Computed values

We ran DFT (r2SCAN) on SrAgGa2 (R-3m) and found that its field gradient Vzz (Sr) is -0.76 ×10²¹ V/m², its field gradient's asymmetry (Sr) is 0.00, its quadrupole coupling size (Sr) is 5.61 MHz, its highest NQR line (Sr) is 0.935 MHz, its field gradient Vzz (Ag) is 8.21 ×10²¹ V/m² and its field gradient's asymmetry (Ag) is 0.00.
When Ca4DyO(BO3)3 (Cm) (at 300 K) is calculated with DFT (r2SCAN), the isochoric heat capacity is 2.31 MJ/(m³ K).
We ran DFT (r2SCAN) on Pd$_{5}$Zn$_{6}$ (#12) and found that its density of states within about 0.4 eV of the Fermi level is 0.293 states/eV per atom.
When the (001) KSmF$_{4}$ surface (#62) (15.3 Å thick film) is calculated with hybrid DFT (HSE06), the surface ionization energy is 7.80 eV.
We ran r²SCAN+rVV10 on the CoGe(100) (C2/m)/TiN(100) (Fm$\bar{3}$m) interface and found that its work of separation is 1.94 J/m², its shortest distance across is 1.86 Å and its contact potential is 1.92 eV.
We ran GLLB-SC on beta-Ga$_{2}$Se$_{3}$ (sheared by +3.6% between the [100] and [010] axes) and found that its calculated smallest direct gap is 2.209 eV. Experimentally, unstrained Ga2Se3 (β, Cc) has a band gap of 1.98 eV (300 K, electrical).
When holes in Mg$_{6}$Bi$_{2}$PN (#225) is calculated with r²SCAN + spin-orbit coupling (remark: The undoped crystal's own electrons and holes change the coefficient by 10 μV/K or more up to 10¹⁸ per cm³ at 600 K and up to 10¹⁹ at 900 K, and the second set's often at heavier doping and lower temperature too. Those values hang on the gap, and on giving electrons and holes the same relaxation time. r2SCAN usually makes a gap too narrow. HSE06 gives these bands a gap of 0.61 eV), the Seebeck coefficient at 600 K (doping 1e+18 per cm³) is 472 μV/K, the Seebeck coefficient at 600 K (doping 1e+19 per cm³) is 289 μV/K, the Seebeck coefficient at 600 K (doping 1e+20 per cm³) is 128 μV/K and the Seebeck coefficient at 600 K (doping 1e+21 per cm³) is 76 μV/K.
We ran DFT (r2SCAN) on Co(IO3)2 (P21) and found that its volume is 14.7 Å³/atom.